We ran DD-RSH-CAM on Na on Zn's site in NaZnP [P4/nmm] and found that its (0/−) thermodynamic transition level above the valence band edge is 0.04 eV and its (0/−) thermodynamic transition level below the conduction band edge is 2.12 eV.

We ran r2SCAN+rVV10 on the orthorhombic germanium monosulfide (100)/orthorhombic aluminum tantalate (001) interface and found that its work of interfacial separation is 0.341 J m-2, its shortest film–substrate distance is 2.92 Å and its dipole potential step across the interface is 0.0631 eV.

We ran r2SCAN + SOC on electrons as charge carriers in ordered MgTe0.2Se0.8 [I-4m2, #119] and found that its highest power factor normalised by the relaxation time at 300 K is 1.9 ×10¹⁰ W/(m K² s), its highest power factor normalised by the relaxation time at 600 K is 5.1 ×10¹⁰ W/(m K² s) and its highest power factor normalised by the relaxation time at 900 K is 11 ×10¹⁰ W/(m K² s).

When ZnCrP2O7 [P-1, #2] is calculated with r2SCAN+U, the V_zz(Zn) is 3.84 ×10²¹ V/m², the electric field gradient asymmetry η at the zinc nucleus is 0.15, the magnitude of the Zn quadrupole coupling constant is 11.3 MHz, the Zn NQR frequency ν_NQR (highest line) is 3.39 MHz, the V_zz(Cr) is -2.30 ×10²¹ V/m² and the electric field gradient asymmetry η at the chromium nucleus is 0.76.